Computed values

formula  symmetry  system  method  result
Sc4Mg5Pd2  P2/m  -  DFT (r2SCAN)  orbital-resolved DOS at EF for Sc 3d (eV⁻¹ per Sc atom) 1.15; orbital-resolved DOS at EF for Pd 4d (eV⁻¹ per Pd atom) 0.094
C₃₇H₂₈O₄  I-4, tetragonal  -  r2SCAN+rVV10  C 2p orbital occupancy per atom 2.8; centroid of the occupied C 2p PDOS (E_VBM = 0) -4.77 eV; H 1s orbital occupancy per atom 0.7; centroid of the occupied H 1s PDOS (E_VBM = 0) -6.18 eV; O 2p orbital occupancy per atom 4.2; centroid of the occupied O 2p PDOS (E_VBM = 0) -4.79 eV
Y₇Ru₂Bi₂  Imm2, orthorhombic  -  DFT (r2SCAN)  nearest-neighbour Y–Ru distance 2.83 Å; nearest-neighbour Y–Bi distance 3.13 Å
SrIrIn₄  Pmma, orthorhombic  neutral vacancy on the strontium sublattice (V_Sr), under strontium-rich conditions  DFT (r2SCAN)  defect formation energy (no ionic relaxation) 2.96 eV; change in net magnetisation 0.0 μ_B
SrCdBiH  P4/nmm, tetragonal  -  DFT (r2SCAN)  ρ 7.000 g/cc; average nearest-neighbour interatomic distance 2.791 Å; unit-cell parameter a 4.579 Å; avg. distance from Sr to its 4 NNs 2.575 Å
GaHf₃N₂  P6₃/mmc, hexagonal  -  DFT (r2SCAN)  average second-order on-site IFC of Ga atoms 98 N/m; average second-order on-site IFC of Hf atoms 233 N/m; average second-order on-site IFC of N atoms 211 N/m
cesium guanidinate  Pnma, orthorhombic  -  r2SCAN+rVV10  H 1s orbital occupancy per atom 0.5; centroid of the occupied H 1s PDOS (E_VBM = 0) -7.46 eV
platinum disulfide  R-3m, rhombohedral  conduction-band electrons  HSE06 with spin–orbit coupling  Seebeck coefficient S at T = 300 K and doping concentration 1e+18 cm⁻³ -617 μV/K; Seebeck coefficient S at T = 300 K and doping concentration 1e+19 cm⁻³ -419 μV/K; Seebeck coefficient S at T = 300 K and doping concentration 1e+20 cm⁻³ -228 μV/K; Seebeck coefficient S at T = 300 K and doping concentration 1e+21 cm⁻³ -83 μV/K